{"formula": "Ag1 O4 Te1", "sg": "#14", "case": "temp. 600 K", "xc": "DFT-r2SCAN", "median vg of heat-carrying phonons along the direction of lowest κ [km s⁻¹]": 1.7, "median τph (heat carriers, lowest-κ direction) [ps]": 8.5}
{"formula": "As1 Ba6 N1 Sb2", "sg": "#14", "xc": "r2SCAN+rVV10", "stiffness matrix element C46 [GPa]": 2.3}